Formula, Theory, WF [eV]
FeSi-type ZrSb(110) surface, r²SCAN, 4.49